DFT results

| Crystal | Space group | Case | Theory | Remark | Result |
|---|---|---|---|---|---|
| BeZnSi2P4 | I-4 | Si on Be's site, in the growth that favours it most | r2SCAN with HSE06 band edges | further charges may be stable | formation energy with Fermi level at valence band top (charge +2) -1.41 eV; formation energy with Fermi level at valence band top (charge +1) -0.01 eV |
| Ti20Li9N30 | #5 | - | r2SCAN | - | formation energy -1.56 eV/atom |
| BiO4N | #39 | - | r2SCAN+SOC | - | valence spin splitting 0.00 meV; conduction spin splitting 54 meV |
| Au2Cu6Rh | #38 | - | r2SCAN | - | magnetisation 0.041 T; spin polarisation at Fermi level -8 % |
| MnCs2Se2 | #72 | - | r2SCAN+rVV10 | - | formation energy -1.32 eV/atom |
| Zr8Rh3Cu | P4/mmm | - | r2SCAN | - | volume 19.3 Å³/atom |
| Zn2LaPN4 | #121 | - | HSE06 | - | formation energy -0.77 eV/atom |
| MgFe2SiP | I4mm | - | vdW-DF2 | - | formation energy -0.30 eV/atom |
| C14H12CuN4O4 | #14 | - | r2SCAN+rVV10 | - | nearest neighbours (C–H) 1.08 Å; nearest neighbours (C–O) 1.24 Å; nearest neighbours (C–N) 1.32 Å; nearest neighbours (C–C) 1.36 Å; nearest neighbours (Cu–O) 1.96 Å |
| Ba2Mg4In3Ga | P-4m2 | - | r2SCAN | - | interband ε2 (3 eV) 13; interband ε2 (5 eV) 3.3 |
| CuNa3O3 | #136 | - | r2SCAN | - | energy above hull 17 meV/atom; cohesive energy 3.52 eV/atom; density 3.26 g/cm³ |
| HoAu2 | I4/mmm | - | r2SCAN | - | electron phonon coupling lambda 0.22; three lowest branches share of lambda 44 %; superconducting temperature without 4f moments 0.00 K; superconducting temperature anisotropic without 4f moments 0.00 K; Sommerfeld coefficient with phonon enhancement 2.8 mJ/(K² mol of formula units); states of both spins at Fermi level 0.33 per eV per atom |
| Zr2NiGe2 | C2/m | - | r2SCAN | - | shear modulus 82.9 GPa; Young's modulus 210 GPa; Poisson ratio 0.27; density 7.62 g/cm³; hydrostatic bulk modulus 151 GPa; universal anisotropy index 0.32 |
| In2Ni | #225 | +1% isotropic strain within the (001) plane | vdW-DF3-opt1 | - | density of states within about 0.2 eV of the Fermi level 0.440 states/eV per atom; mean Fermi velocity 9.727 10⁵ m/s; energy relative to the unstrained cell 1.934 meV/atom; mean in-plane stress, positive in tension 1.563 GPa |
| GaNiGe | #216 | - | r2SCAN | - | bulk modulus 121 GPa |
| HfMgY2 | #123 | - | r2SCAN | - | resistivity times mean free path along worst axis 72.2 ×10⁻¹⁶ Ω m² |